Crystal  Symmetry  Functional  Result
intermetallic Pt$_4$Ag  R$\bar{3}$m  DFT-r2SCAN  unit cell volume (hexagonal axes) 233.6 Å³; number of formula units Z 3
Pb2HgSe3  R3m  r²SCAN+rVV10  unit cell volume (hexagonal axes) 531.7 Å³; number of atoms in the cell 18; volume per atom 29.54 Å³
LaRu$_2$AsP  P4/nmm  DFT-PBEsol  unit cell volume 176.7 Å³; number of formula units Z 2
hafnium titanium zinc nitride HfTiZnN  Cmcm  DFT-r2SCAN  unit cell volume (16 atoms) 224.5 Å³
tantalum molybdenum carbide TaMo$_2$C$_3$  P6$_3$/mmc  DFT-r2SCAN  unit cell volume (12 atoms) 127.0 Å³
nickel aluminum chromium oxide NiAlCrO$_4$  Imma  r²SCAN+U  unit cell volume 272.4 Å³; number of formula units Z 4
hafnium tantalum carbide Hf$_3$TaC$_4$  Pm$\bar{3}$m  DFT-r2SCAN  unit cell volume (Z = 1) 96.64 Å³
Tl2ClI  Amm2  r²SCAN+rVV10  unit cell volume (8 atoms) 276.3 Å³